1. AlGaN$_2$(100) [wurtzite (11-20)]/AlP(110) stack: r²SCAN+rVV10 with HSE06 band edges VBM of the film relative to the substrate -1.45 eV, CBM of the film relative to the substrate 0.671 eV
2. Cu$_2$ZnSnS$_4$(100)/CaMoO$_4$(001) stack: r²SCAN+rVV10 with HSE06 band edges VBM of the film relative to the substrate 2.84 eV, CBM of the film relative to the substrate -0.65 eV
3. tetragonal GeO$_2$(100)/Sr$_2$GeSe$_4$(010) stack: r²SCAN+rVV10 with HSE06 band edges VBM of the film relative to the substrate -2.42 eV, CBM of the film relative to the substrate -1.30 eV
4. SrNb$_2$O$_6$(010)/BaSrTi$_2$O$_6$(100) [perovskite (110)] stack: r²SCAN+rVV10 with HSE06 band edges VBM of the film relative to the substrate -0.69 eV, CBM of the film relative to the substrate 0.52 eV
5. MoO$_3$(100)/KPrO$_2$(0001) stack, coincidence cell 2: r²SCAN+rVV10 with HSE06 band edges (remark: 4f levels left out) VBM of the film relative to the substrate -1.88 eV, CBM of the film relative to the substrate -3.70 eV
6. Pnma Sb2Se3(100) on R3c BiFeO3(11-20): r²SCAN+rVV10 with HSE06 band edges VBM of the film relative to the substrate 1.50 eV, CBM of the film relative to the substrate -0.54 eV
7. P63/mmc WSe2(0001) on R-3 Ba2BiSbO6(11-20): r²SCAN+rVV10 with HSE06 band edges VBM of the film relative to the substrate 0.634 eV, CBM of the film relative to the substrate -0.652 eV
8. P3121 GeO2(10-11) on P213 RuSi(100): r²SCAN+rVV10 with HSE06 band edges VBM of the film relative to the substrate -3.43 eV, CBM of the film relative to the substrate 1.31 eV
9. rhombohedral Ga$_2$O$_3$(01-12)/Y$_2$MoO$_6$(010) stack: r²SCAN+rVV10 with HSE06 band edges VBM of the film relative to the substrate -0.343 eV, CBM of the film relative to the substrate 0.961 eV
10. PbSe(100)/cubic HfO$_2$(111) stack: r²SCAN+rVV10 with HSE06 band edges VBM of the film relative to the substrate 2.78 eV, CBM of the film relative to the substrate -2.34 eV
11. Pnma SrZrO3(010) on P63/mmc CuAlO2(10-10): r²SCAN+rVV10 with HSE06 band edges VBM of the film relative to the substrate -1.60 eV, CBM of the film relative to the substrate 0.202 eV
12. NaI(110)/GaAs(110) stack: r²SCAN+rVV10 with HSE06 band edges VBM of the film relative to the substrate -1.43 eV, CBM of the film relative to the substrate 1.73 eV
13. Ba$_3$Nb$_2$O$_8$(01-12)/BaMg$_2$Bi$_2$(10-11) stack: r²SCAN+rVV10 with HSE06 band edges VBM of the film relative to the substrate -5.01 eV, CBM of the film relative to the substrate 0.609 eV
14. Gd$_2$O$_3$(110)/CuBS$_2$(101) stack: r²SCAN+rVV10 with HSE06 band edges (remark: 4f levels left out) VBM of the film relative to the substrate -1.72 eV, CBM of the film relative to the substrate 0.93 eV
15. Pm-3m TlCl(110) on I4/mmm KrF2(101): r²SCAN+rVV10 with HSE06 band edges VBM of the film relative to the substrate 2.93 eV, CBM of the film relative to the substrate 0.56 eV
16. F-43m CuI(110) on I-42d CuInSe2(110): r²SCAN+rVV10 with dielectric-dependent hybrid r²SCAN band edges (remark: not checked against measurements) VBM of the film relative to the substrate -0.17 eV, CBM of the film relative to the substrate 1.99 eV
17. R-3 CaSnO3(0001) on P63/mmc GaSe(0001): r²SCAN+rVV10 with HSE06 band edges VBM of the film relative to the substrate -1.12 eV, CBM of the film relative to the substrate 1.89 eV
18. LiI(100)/KDyS$_2$(10-14) stack: r²SCAN+rVV10 with HSE06 band edges (remark: 4f levels left out) VBM of the film relative to the substrate -0.184 eV, CBM of the film relative to the substrate 1.62 eV
19. BaGeO$_3$(001)/AlF$_3$(0001) stack: r²SCAN+rVV10 with HSE06 band edges VBM of the film relative to the substrate 4.06 eV, CBM of the film relative to the substrate -1.18 eV
20. Cmcm CsCuO(100) on F-43m SiC(100): r²SCAN+rVV10 with HSE06 band edges VBM of the film relative to the substrate -0.27 eV, CBM of the film relative to the substrate -0.30 eV
21. SrTiN$_2$(001)/Cu$_2$ZnSnS$_4$(100) stack: r²SCAN+rVV10 with HSE06 band edges VBM of the film relative to the substrate 0.386 eV, CBM of the film relative to the substrate 0.974 eV
22. P-3m1 Li2CeP2(0001) on F-43m GaAs(111)B: r²SCAN+rVV10 with HSE06 band edges VBM of the film relative to the substrate -0.982 eV, CBM of the film relative to the substrate -0.853 eV
23. GaP(110)/AlInP$_2$(100) [zincblende (110)] stack, coincidence cell 3: HSE06 (remark: this method missed its lab check) VBM of the film relative to the substrate 0.10 eV, CBM of the film relative to the substrate 0.13 eV
24. hexagonal MoTe$_2$(0001)/trigonal La$_2$O$_3$(0001) stack: r²SCAN+rVV10 with HSE06 band edges VBM of the film relative to the substrate 1.41 eV, CBM of the film relative to the substrate -2.65 eV